CaAg(010) covered by AuSn(10-11) by r2SCAN+rVV10 → work of separation 2.00 J/m², shortest distance across 2.69 Å
Y3Ge4(001) covered by SrSn2As2(0001) by r2SCAN+rVV10 → work of separation 0.79 J/m², shortest distance across 2.87 Å, contact potential 0.68 eV
NbTe2(20-1) covered by monoclinic MoO2(10-1) by r2SCAN+rVV10 → work of separation 0.29 J/m², shortest distance across 3.08 Å, contact potential 1.10 eV
cubic ZnS(110) covered by NbRh3(110) by r2SCAN+rVV10 (remark: this method failed a lab check: work of separation) → work of separation 2.71 J/m²
Bi(0001)/Y2Si2O7(110) (thortveitite structure) interface by r2SCAN+rVV10 (remark: this method failed a lab check: a work of adhesion's change between two substrates) → work of separation 0.330 J/m², work of adhesion (at most twice the metal's surface energy) 0.335 J/m², contact angle 85.6 degrees
Fm-3m SrF2(110) on C2/c Nb2O5(001) by r2SCAN+rVV10 → work of separation 0.470 J/m², shortest distance across 1.99 Å, interface dipole -1.17 eV
Au(111)/MoB2(01−12) (rhombohedral MoB2 structure) interface by r2SCAN+rVV10 → work of separation 2.85 J/m², work of adhesion (at most twice the metal's surface energy) 2.45 J/m², contact angle 0 degrees, spacing 1.70 Å
cubic C(100) covered by BaBr2(100) by r2SCAN+rVV10 → work of separation 0.378 J/m², shortest distance across 2.99 Å, interface dipole 0.110 eV
LiZnP(110) covered by ZrIr3(110) by r2SCAN+rVV10 (remark: this method failed a lab check: work of separation) → work of separation 3.35 J/m²
Rh(001)/NaTaO3(120) (orthorhombic perovskite structure) interface by r2SCAN+rVV10 (remark: this method failed a lab check: a work of adhesion's change between two substrates) → work of separation 1.29 J/m², work of adhesion (at most twice the metal's surface energy) 1.29 J/m², contact angle 126 degrees
SnO2(100) covered by Na2S(111), lattice match 2 by r2SCAN+rVV10 → work of separation 0.417 J/m², shortest distance across 2.33 Å, interface dipole -1.85 eV
HoRh(110) covered by Al(111) by r2SCAN+rVV10 → work of separation 2.66 J/m², shortest distance across 2.40 Å, contact potential 0.31 eV